Simulation summary

Compound & Symmetry & Case & Theory & Remark & Result & experiment \\
\hline
C$_{16}$H$_{14}$N$_{2}$NiO$_{5}$ & P$\bar{1}$ & - & r²SCAN+rVV10 shifted to the HSE06 gap & - & direct optical absorption onset E$_{onset}$ at 1 μm⁻¹ 3.96 eV; computed energy difference ΔE (absorption onset minus band gap) 0.50 eV; direct optical absorption onset E$_{onset}$ at 10 μm⁻¹ 4.58 eV; direct absorption coefficient at 589 nm 0.00 per μm; ideal solar cell efficiency for a 0.5 μm thick absorber with direct absorption only 0.3 % & - \\
Cmce BaSiN$_{2}$(010) on Pmc2$_{1}$ AlGaN$_{2}$(100) [wurtzite (11-20)] & - & - & r²SCAN+rVV10 & - & W$_{sep}$ 0.62 J/m^2; minimum distance across the interface d$_{min}$ 2.24 angstrom; interface dipole -2.90 eV & - \\
alpha-praseodymium metaborate & - & - & DFT (r2SCAN) & 4f levels left out & computed minimum direct energy gap 6.23 eV & - \\
AuAgLa$_{2}$Ge$_{2}$ & P3m1 & - & DFT (r2SCAN) & - & N(E$_{F}$) with SOC 0.13 per eV per atom & - \\
AlPd$_{5}$I$_{2}$ & I4/mmm & - & DFT (r2SCAN) & - & ρ 7.94 g/cc; energy relative to the most stable decomposition products 4 meV/atom; atomization energy per atom 3.77 eV/atom; D(E$_{F}$) 0.26 per eV per atom & density = 8.405 g/cm³ (single crystal, X-ray density, X-ray diffraction) \\
LaMoN3 & P21/m & - & DFT (r2SCAN) & - & bulk modulus of elasticity 112 GPa & - \\
MoW$_{2}$Ta$_{6}$ & C2/m & - & DFT (r2SCAN) & - & unscreened plasma frequency 6.19 eV; rms Fermi velocity ⟨v_F²⟩^(1/2) 5.47 ×10⁵ m/s; product of resistivity and mean free path 7.48 ×10⁻¹⁶ Ω m²; ω$_{p}$,min 5.30 eV; largest intraband plasma frequency 7.26 eV; ρλ along the most favorable axis 5.31 ×10⁻¹⁶ Ω m² & - \\
a-S$_{0.5}$Ge$_{0.3}$Te$_{0.2}$ & - & - & r²SCAN+rVV10 & a learned potential made the glass; this method failed its lab check; its conductivities tend to be low & AF thermal conductivity at 600 K 0.173 W m⁻¹ K⁻¹ & - \\
ZrNpPbO$_{6}$ & P$\bar{3}$1c & - & r²SCAN shifted to the HSE06 gap & - & ordinary index n$_{o}$ at 589 nm (E ⊥ c) 2.33; refractive index along the c axis at 589 nm 2.17 & - \\
HfCe$_{2}$Se$_{5}$ & Pnma & - & hybrid DFT (HSE06) & - & computed minimum direct energy gap 1.33 eV & - \\
Zr2Rh6B & Fm-3m & - & PET-MAD-S 1.6 (machine-learned potential) & - & shear modulus (VRH average) 94.28 GPa; aggregate Young's modulus Y (VRH) 246.1 GPa; C11 328.0 GPa; C12 151.9 GPa; C44 98.67 GPa; Poisson's ratio from the Hill-averaged bulk and shear moduli 0.305 & - \\
Mg6Ag5Au & Cmmm & - & DFT (r2SCAN) & - & volume per atom 18 Å^3/atom & - \\
Al$_{2}$Rh$_{3}$Y & P6/mmm & fixed YCu$_{3}$Al$_{2}$ cell & WC & - & density of electronic states g(E) within roughly 0.2 eV on either side of the Fermi level 0.618 states/eV per atom & - \\
Cd$_{2}$AsI & I$\bar{4}$2d & - & PBEsol+D3 & - & wavenumber of the lowest-lying optical phonon at the Brillouin zone centre (negative if imaginary) 12.41 cm⁻¹ & - \\
Mo$_{2}$ScO$_{7}$F & P2/c & - & DFT (r2SCAN) & - & r.m.s. amplitude of vibration of scandium parallel to the a axis at 298 K 0.064 angstrom; Sc rms displacement from equilibrium along b, ⟨u_b²⟩^(1/2), at 298 K 0.072 angstrom; rms vibrational amplitude of scandium in the c direction at 298 K 0.073 angstrom; r.m.s. amplitude of vibration of molybdenum parallel to the a axis at 298 K 0.073 angstrom; Mo rms displacement from equilibrium along b, ⟨u_b²⟩^(1/2), at 298 K 0.064 angstrom; rms vibrational amplitude of molybdenum in the c direction at 298 K 0.057 angstrom & - \\
CaH2P2O7 & C2/c & - & r²SCAN+rVV10 & - & magnetization M 0.0 μB/atom & - \\
LiZrPdAl & F-43m & Na substituting for Li, 1 in 8 & hybrid DFT (HSE06) & - & computed widest band gap in the vicinity of the Fermi level 1.061 eV; computed energy gap between occupied and unoccupied states 1.061 eV & - \\
CaSr$_{4}$Si$_{3}$ & I4/mcm & (112) slab & DFT (r2SCAN) & - & surface energy per unit area 0.7 J/m^2 & - \\
PaSc$_{3}$Rb$_{3}$S$_{8}$ & R$\bar{3}$m & - & r²SCAN+rVV10 & - & local magnetic moment on Pa 0.86 μ_B & - \\
CrOF & P2$_{1}$/c & - & r²SCAN+U & - & spacing between the uppermost valence band and the next one of like spin 0.40 eV & - \\
Ga$_{4}$Zn$_{3}$AuBa$_{2}$ & P$\bar{4}$m2 & - & DFT (r2SCAN) & - & ε$_{2}$ at 3 eV excluding the intraband (Drude) term 11; ε$_{2}$ at 5 eV excluding the intraband (Drude) term 6.0 & - \\
10H-silicon carbide & P3m1 & hydrogen in an interstitial position (H$_{\mathrm{i}}$) & hybrid DFT (HSE06) & - & (−1/+1) defect level above the top of the valence band 1.85 eV; (−1/+1) defect level below the bottom of the conduction band 1.05 eV & - \\
Pd$_{4}$CuSe$_{8}$ & F$\bar{4}$3m & - & DFT (r2SCAN) & - & mean Bader effective charge Q$_{B}$ of Cu 0.46 e; mean Bader effective charge Q$_{B}$ of Pd 0.33 e; mean Bader effective charge Q$_{B}$ of Se -0.22 e & - \\
Mo$_{2}$W$_{3}$Ta & Cmm2 & - & PET-MAD-S 1.6 (machine-learned potential) & without LO-TO splitting & highest phonon wavenumber at q = 0 (without LO–TO splitting) 212 cm⁻¹ & - \\
AlZnBaSi$_{2}$ & I$\bar{4}$m2 & - & DFT (r2SCAN) & - & elastic tensor component C$_{11}$ 87.9 GPa; elastic tensor component C$_{12}$ 44.4 GPa; elastic tensor component C$_{13}$ 60.2 GPa; elastic tensor component C$_{33}$ 78.0 GPa; elastic tensor component C$_{44}$ 54.6 GPa; elastic tensor component C$_{66}$ 48.2 GPa & - \\
In$_{3}$Ti$_{2}$Hf$_{4}$ & C2/m & - & DFT (r2SCAN) & - & volume per atom 21 Å^3/atom & - \\
NiCo$_{2}$La$_{4}$ & I$\bar{4}$2d & - & DFT (r2SCAN) & - & partial DOS of La 5d states at E$_{F}$ per eV and La atom 0.32; partial DOS of La 4f states at E$_{F}$ per eV and La atom 0.041; partial DOS of Co 3d states at E$_{F}$ per eV and Co atom 0.19; partial DOS of Ni 3d states at E$_{F}$ per eV and Ni atom 0.12 & - \\
VTiO$_{4}$ & I4$_{1}$md & - & r²SCAN+U & - & ab-plane effective electron mass 2.0 mₑ; electron effective mass along [001] 6.1 mₑ & - \\
SnSbS2Cl & P21/m & - & r²SCAN+rVV10 & - & minimum antimony–sulfur bond distance d$_{min}$ 2.37 angstrom; minimum tin–chlorine bond distance d$_{min}$ 2.58 angstrom & - \\
Sn$_{2}$Au$_{2}$Ca$_{3}$ & C2/m & - & DFT (r2SCAN) & - & ε$_{2}$ at 0.5 eV excluding the intraband (Drude) term 23; ε$_{2}$ at 0.75 eV excluding the intraband (Drude) term 22; ε$_{2}$ at 1 eV excluding the intraband (Drude) term 17; ε$_{2}$ at 1.25 eV excluding the intraband (Drude) term 14; ε$_{2}$ at 1.5 eV excluding the intraband (Drude) term 14; ε$_{2}$ at 2 eV excluding the intraband (Drude) term 19 & - \\
Ni$_{3}$FeSn$_{2}$P$_{6}$O$_{24}$ & R3 & - & r²SCAN+U & - & Fe-site V$_{zz}$ 3.43 ×10²¹ V/m²; electric field gradient asymmetry η at the iron nucleus 0.00 & - \\
SnIn$_{2}$MgN$_{4}$ & Pmm2 & - & PET-MAD-S 1.6 (machine-learned potential) & - & volume per atom 14 Å^3/atom & - \\